At the r2SCAN+rVV10 level, Rb2MgThTe4 (space group P2/m, no. 10) shows a principal component of the electric field gradient at the magnesium site of 0.59 ×10²¹ V/m², an electric field gradient asymmetry η at the magnesium nucleus of 0.43, a Mg quadrupolar coupling constant CQ (absolute value) of 2.85 MHz, a highest pure quadrupole resonance frequency of magnesium of 0.828 MHz, a principal component of the electric field gradient at the thorium site of -10.0 ×10²¹ V/m² and an electric field gradient asymmetry η at the thorium nucleus of 0.44. According to r2SCAN+rVV10, RbTlMgCl4 (space group P21/m) has a principal component of the electric field gradient at the magnesium site of -0.34 ×10²¹ V/m², an electric field gradient asymmetry η at the magnesium nucleus of 0.42, a Mg quadrupolar coupling constant CQ (absolute value) of 1.62 MHz and a highest pure quadrupole resonance frequency of magnesium of 0.472 MHz. At the r²SCAN level, LaAu6In (space group Pmm2) shows a principal component of the electric field gradient at the lanthanum site of 2.56 ×10²¹ V/m², a La quadrupolar coupling constant CQ (absolute value) of 12.7 MHz, a highest pure quadrupole resonance frequency of lanthanum of 2.71 MHz, a principal component of the electric field gradient at the indium site of -11.6 ×10²¹ V/m² and an electric field gradient asymmetry η at the indium nucleus of 0.39. At the r²SCAN level, SrIrAl2 (space group Cmcm) shows a principal component of the electric field gradient at the strontium site of -9.70 ×10²¹ V/m², an electric field gradient asymmetry η at the strontium nucleus of 0.61, a Sr quadrupolar coupling constant CQ (absolute value) of 71.5 MHz, a highest pure quadrupole resonance frequency of strontium of 11.6 MHz, a principal component of the electric field gradient at the aluminum site of 4.07 ×10²¹ V/m² and an electric field gradient asymmetry η at the aluminum nucleus of 0.01. According to r²SCAN, CaScGe2 (space group Amm2, no. 38) has a principal component of the electric field gradient at the calcium site of -0.65 ×10²¹ V/m², an electric field gradient asymmetry η at the calcium nucleus of 0.35, a Ca quadrupolar coupling constant CQ (absolute value) of 0.644 MHz, a highest pure quadrupole resonance frequency of calcium of 0.136 MHz, a principal component of the electric field gradient at the scandium site of 0.85 ×10²¹ V/m² and an electric field gradient asymmetry η at the scandium nucleus of 0.28. At the r2SCAN+rVV10 level, RaSrMgP2 (space group Cmc21, no. 36) shows a principal component of the electric field gradient at the magnesium site of -0.91 ×10²¹ V/m², an electric field gradient asymmetry η at the magnesium nucleus of 0.59, a Mg quadrupolar coupling constant CQ (absolute value) of 4.37 MHz and a highest pure quadrupole resonance frequency of magnesium of 1.24 MHz. At the r2SCAN+rVV10 level, Tl2HgSnTe4 (space group I-42m, no. 121) shows a principal component of the electric field gradient at the thallium site of -4.91 ×10²¹ V/m², a principal component of the electric field gradient at the tin site of 0.83 ×10²¹ V/m², an electric field gradient asymmetry η at the tin nucleus of 0.00, a principal component of the electric field gradient at the tellurium site of 37.7 ×10²¹ V/m² and an electric field gradient asymmetry η at the tellurium nucleus of 0.85. At the r2SCAN+rVV10 level, C14H14Cu2I2N4 (space group C2/c, no. 15) shows a principal component of the electric field gradient at the iodine site of 31.1 ×10²¹ V/m², an electric field gradient asymmetry η at the iodine nucleus of 0.42, an I quadrupolar coupling constant CQ (absolute value) of 518 MHz and a highest pure quadrupole resonance frequency of iodine of 150 MHz.